ensemble Monte Carlo (on r²SCAN's valleys corrected by HSE06) run on zinc-blende aluminum phosphide [F-43m], bands: hse06, direction: fastest, kelvin: 300, field: 100, length: 50 finished: electron mobility along the field by Monte Carlo = 780 cm²/(V s)